DFT results

r²SCAN with independent particles and HSE06's gap, where absorption reaches 1 per μm run on tetragonal RbMgSb (space group P4/nmm, No. 129), gap: HSE06, wavelength: 589, thickness: 500 (remark: by direct transitions alone, 0.33 eV above the indirect gap) finished: photon energy at which the absorption coefficient reaches 1 μm⁻¹ = 1.96 eV
an independent-particle absorption spectrum (r²SCAN, shifted to HSE06's gap) run on rhombohedral Sc6NpO12 (space group R-3, No. 148) (remark: 0.72 eV above the gap) finished: photon energy at which the absorption coefficient reaches 1 μm⁻¹ = 4.74 eV
r²SCAN+U with independent particles and HSE06's gap, where absorption reaches 1 per μm run on FeO (space group Immm), gap: HSE06, wavelength: 589, thickness: 500 (remark: by direct transitions alone, 1.19 eV above the indirect gap) finished: photon energy at which the absorption coefficient reaches 1 μm⁻¹ = 3.26 eV
r²SCAN+rVV10 with independent particles and r²SCAN+rVV10's gap, where absorption reaches 1 per μm run on rhombohedral CdCN2 (space group R-3m, No. 166), gap: own, wavelength: 589, thickness: 500 (remark: 1.26 eV above the gap) finished: photon energy at which the absorption coefficient reaches 1 μm⁻¹ = 4.01 eV
r²SCAN+rVV10 with independent particles and HSE06's gap, where absorption reaches 1 per μm run on rhombohedral ZnAlAsS (space group R3m, No. 160), gap: HSE06, wavelength: 589, thickness: 500 (remark: 0.60 eV above the gap) finished: photon energy at which the absorption coefficient reaches 1 μm⁻¹ = 2.89 eV
r²SCAN with independent particles and HSE06's gap, where absorption reaches 1 per μm run on tetragonal Sr3GeO5 (space group P4/ncc, No. 130) finished: photon energy at which the absorption coefficient reaches 1 μm⁻¹ = 4.71 eV
r²SCAN with independent particles and HSE06's gap, where absorption reaches 1 per μm run on tetragonal RbInTe2 (space group I4/mcm, No. 140) (remark: by direct transitions alone, 0.84 eV above the indirect gap) finished: photon energy at which the absorption coefficient reaches 1 μm⁻¹ = 2.67 eV